Calculated properties

Q: What does PBEsol give for SrMg4Ag2 (P42/mnm)?
A: The unit cell volume (14 atoms) is 326.0 Å³.